AgNiF3 [Cmcm, no. 63], (130)-oriented surface, Ag termination above F by r2SCAN+U -> surface formation energy 0.6 J m⁻²
Cs2ZnSi [Cmcm] by DFT-LDA -> hole effective mass mh* harmonically averaged over directions 0.701 m_0
MgCoNiAl [F-43m, no. 216] by r2SCAN with spin–orbit coupling -> μ_orb of Co (spins ∥ c) 0.040 μB
ScNi2Al [P6_3/mmc, no. 194] by DFT (r2SCAN) -> number of 3d electrons per scandium atom in filled states 2.0, centroid of the occupied Sc 3d PDOS (EF = 0) -2.32 eV, number of 3d electrons per nickel atom in filled states 8.9, centroid of the occupied Ni 3d PDOS (EF = 0) -1.99 eV, number of 3p electrons per aluminum atom in filled states 2.6, centroid of the occupied Al 3p PDOS (EF = 0) -2.93 eV
FrRb4Br5 [Immm, no. 71] by r2SCAN+rVV10 -> E_hull 22 meV/atom, mass density 3.80 g cm⁻³, formation energy with SOC -1.962 eV per atom
FrYbMnSe3 [Cmcm, no. 63] by r2SCAN+rVV10 (remark: One compound that might be among its lowest competing phases, FrYb3Se5 (structure by analogy, space group Pnma, with 36 atoms in its primitive cell), went uncalculated, so the energy above the hull may be too low) -> E_hull 0.0 meV/atom
SrCa2SSe2 [Immm, no. 71] by DFT (r2SCAN) -> hole effective mass mh* harmonically averaged over directions 0.506 m_0
YZrFe4 [F-43m, no. 216] by DFT (r2SCAN) -> unscreened Drude plasma energy 2.91 eV, lowest-energy plasmon 8.60 eV, localized surface plasmon resonance quality factor −ε1/ε2 at 633 nm 0.18, fraction of incident sunlight absorbed by an opaque specimen 41 %, daylight transmission at 10 nm thickness 21 %, avg. Im ε_inter for λ from 800 to 2500 nm 40
Mn2GaCr3Se8 [R-3m], (11-20) surface, ending in half a plane of Se over half a plane of Cr, half a plane of Se and Mn2GaCrSe4, from the bulk band edges by DFT (r2SCAN) -> surface ionization potential 5.9 eV
P21/m Zn3Mo2O9(001) on P-31m PbSb2O6(10-11) by r2SCAN+rVV10 with HSE06 band edges -> valence band discontinuity ΔEv (positive if higher in the film) -0.202 eV, conduction band discontinuity ΔEc (positive if higher in the film) 0.988 eV
Ag2SnSe2Te [Cmc2_1, no. 36] by MACE-MPA-0 (machine-learned potential) -> formation enthalpy -0.2 eV per atom
P6/mmm TaB2(10-11) on P63/mmc Hf3Al3C5(0001) by r2SCAN+rVV10 -> ideal work of separation 2.95 J m⁻², shortest nearest-neighbor distance across the interface 2.14 Å, contact potential difference 1.26 eV
Mg(VO)2(PO4)2 [P21/c], at 600 K by r2SCAN+U -> intragranular κ_lat along the a axis (grain size 100 nm) 3.3 W/mK, b-axis κph within one 100 nm crystallite 2.5 W/mK, κL ∥ c (within one 100 nm grain) 2.3 W/mK
BaSn2Bi [Cm, no. 8] by r2SCAN+rVV10 -> shear modulus G 16 GPa, elastic modulus 41 GPa
Ni2GaSnAl [P2/c, no. 13], m/n superlattice, m = 2, n = 2 by r2SCAN+rVV10 -> D(E) averaged from about 0.4 eV below to about 0.4 eV above EF 0.231 states/eV per atom
SbS2 [C2/m, no. 12], CB electrons by r2SCAN with spin–orbit coupling -> thermopower S with 1e+18 carriers/cm³ at 300 K -536 μV/K, thermopower S with 1e+19 carriers/cm³ at 300 K -339 μV/K, thermopower S with 1e+20 carriers/cm³ at 300 K -146 μV/K, thermopower S with 1e+21 carriers/cm³ at 300 K -37 μV/K